Computed values

TiSiSe (#129) / PBEsol / cell volume V: 94.35 Å³ / number of formula units Z: 2
LiPd2Si (Fm-3m) / PET-OMAD-S (machine-learned potential) / unit cell volume (Z = 4): 201.9 Å³